DFT results

At the DFT (PBEsol) level, ScGaPAs (space group R3m) shows a density of 3.794 g/cm^3, an average nearest-neighbour interatomic distance of 2.436 Å, a cell parameter a of 4.038 Å, a lattice parameter c of 20.51 Å and an avg. NN distance at the Sc site (4 neighbors) of 2.554 Å.

According to optB86b-vdW, OH2BrCl3 (space group Cm) has a density of 2.40 g/cm^3 and an energy above the convex hull of competing phases of 55 meV atom⁻¹.

Measurements on ZnV2O4 (Fd-3m) find a density of 5.16 g/cm³ (spinel, X-ray density). According to r2SCAN meta-GGA, normal spinel ZnV2O4 has a density of 5.25 g/cm^3 and an energy of cohesion of 5.56 eV per atom.

At the DFT (PBE) level, Li2BaZnAs2 (space group C2/m) (no spin) shows a density of 4.64 g/cm^3 and an energy of cohesion of 2.81 eV per atom.

At the DFT (PBEsol) level, ordered Na0.5Li0.5BaF3 (space group Fm-3m) shows a density of 5.19 g/cm^3.

According to r2SCAN meta-GGA, manganese iron oxide (Mn2Fe2O5) (space group Cmcm) has a density of 5.51 g/cm^3, an energy above the convex hull of competing phases of 58 meV atom⁻¹, an energy of cohesion of 5.10 eV per atom and a density of states at the Fermi energy of 0.06 per eV per atom.

At the r2SCAN meta-GGA level, lithium silver boride (Li2AgB2) (space group P-3m1) shows a density of 4.02 g/cm^3, an energy of cohesion of 3.78 eV per atom and a density of states at the Fermi energy of 0.238 per eV per atom.

At the r²SCAN+U+rVV10 level, chromium ruthenium bromide (CrRuBr6) (space group P2/m) shows a density of 4.94 g/cm^3 and an energy above the convex hull of competing phases of 5 meV atom⁻¹.